{"compound": "Ba3Br2O4Pd2", "space_group": "No. 139", "method": "r2SCAN+rVV10", "unit cell volume [Å³]": 430.5, "number of formula units Z": 2}
{"compound": "NiAs-type PtSb", "method": "DFT-r2SCAN", "volume of the conventional unit cell [Å³]": 83.68, "number of formula units Z": 2}
{"compound": "TaMoN", "space_group": "P4/nmm", "method": "DFT-r2SCAN", "conventional cell volume [Å³]": 74.34, "number of atoms in the cell": 6}
{"compound": "In6Rh4Sc3Ti3", "space_group": "No. 38", "method": "GAM", "conventional cell volume [Å³]": 616.2, "number of formula units Z": 2}